Simulation summary

Calculations on the K0.5Ag0.5Ta0.75Nb0.25O3/PbTiO3 heterojunction, coherently strained to (001)-oriented SrTiO3 with a dielectric-dependent hybrid+SOC yield a hole barrier from the first layer into the second of -0.776 eV, a calculated first layer's gap of 3.162 eV and a calculated second layer's gap of 2.410 eV. Calculations on Al0.5625Ga0.4375N/Al0.1875Ga0.8125N on AlN(0001) with HSE06+SOC (remark: this method failed a lab check: barrier for holes) yield a hole barrier from the first layer into the second of -0.372 eV. With a dielectric-dependent hybrid+SOC, we obtain for the β-Al0.25In0.25Ga1.5O3/β-Al0.25Ga1.75O3 heterojunction, coherently strained to (−201)-oriented β-Ga2O3 (remark: this method failed a lab check: barrier for holes) a hole barrier from the first layer into the second of 0.104 eV. Calculations on AlAs0.5625Sb0.4375/MgS0.625Te0.375 on Hg0.5Cd0.5S(110) with HSE06+SOC yield a hole barrier from the first layer into the second of 1.21 eV, a calculated first layer's gap of 1.57 eV and a calculated second layer's gap of 2.83 eV. With HSE06+SOC, we obtain for Al0.125Ga0.875N/In0.0625Al0.75Ga0.1875N on GaN(10−10) (remark: this method failed a lab check: barrier for holes) a hole barrier from the first layer into the second of 0.335 eV. With a dielectric-dependent hybrid+SOC, we obtain for the La0.5Bi0.5Al0.5Sc0.5O3/KNbO3 heterojunction, coherently strained to (001)-oriented KNbO3 a hole barrier from the first layer into the second of 0.548 eV, a calculated first layer's gap of 3.943 eV and a calculated second layer's gap of 2.889 eV. With HSE06+SOC, we obtain for the ZnSe/Al0.75Ga0.25As heterojunction, coherently strained to (110)-oriented Ge a hole barrier from the first layer into the second of -0.640 eV, a calculated first layer's gap of 2.32 eV and a calculated second layer's gap of 1.95 eV. Calculations on the Zn0.4375Cd0.375Mg0.1875Se/InP heterojunction, coherently strained to (110)-oriented InP with HSE06+SOC yield a hole barrier from the first layer into the second of -0.576 eV, a calculated first layer's gap of 2.057 eV and a calculated second layer's gap of 1.384 eV. With HSE06+SOC, we obtain for the Al0.8125Ga0.1875As0.875P0.125/In0.3125Al0.6875As0.3125P0.6875 heterojunction, coherently strained to (001)-oriented GaAs a hole barrier from the first layer into the second of 0.187 eV, a calculated first layer's gap of 1.968 eV and a calculated second layer's gap of 2.042 eV. Calculations on the PbTiO3/CaSn0.5Ge0.5O3 heterojunction, coherently strained to (001)-oriented LaAl0.5Ga0.5O3 with a dielectric-dependent hybrid+SOC yield a hole barrier from the first layer into the second of 1.97 eV, a calculated first layer's gap of 2.24 eV and a calculated second layer's gap of 4.90 eV. When the interface of Ge with GaP is measured, the valence band offset is 0.8 eV (in size, (110) face, amorphous Ge on GaP(110), photoemission). With HSE06+SOC, we obtain for Ge/GaP on In0.25Ga0.75P(110) a hole barrier from the first layer into the second of 1.13 eV, a calculated first layer's gap of 0.561 eV and a calculated second layer's gap of 2.10 eV. With HSE06+SOC, we obtain for the Ge/Al0.625Ga0.375As heterojunction, coherently strained to (110)-oriented Ge a hole barrier from the first layer into the second of 0.996 eV, a calculated first layer's gap of 0.716 eV and a calculated second layer's gap of 1.950 eV. Calculations on the MgS0.875Se0.125/Al0.25Ga0.75As heterojunction, coherently strained to (110)-oriented Al0.25Ga0.75As with HSE06+SOC yield a hole barrier from the first layer into the second of -2.414 eV, a calculated first layer's gap of 4.238 eV and a calculated second layer's gap of 1.620 eV. With a dielectric-dependent hybrid+SOC, we obtain for the LaScO3/La0.5Y0.5Sc0.75In0.25O3 heterojunction, coherently strained to (001)-oriented LaScO3 a hole barrier from the first layer into the second of 0.047 eV, a calculated first layer's gap of 6.168 eV and a calculated second layer's gap of 6.455 eV. Calculations on the ZnO/Mg0.25Cd0.25Zn0.5O heterojunction, coherently strained to (0001)-oriented Cd0.25Zn0.75O with HSE06+SOC (remark: this method failed a lab check: barrier for holes) yield a hole barrier from the first layer into the second of 0.117 eV. Calculations on the Al0.8125Ga0.1875P/Zn0.75Mg0.25S heterojunction, coherently strained to (110)-oriented In0.0625Ga0.9375P with HSE06+SOC yield a hole barrier from the first layer into the second of 1.003 eV, a calculated first layer's gap of 2.245 eV and a calculated second layer's gap of 3.534 eV.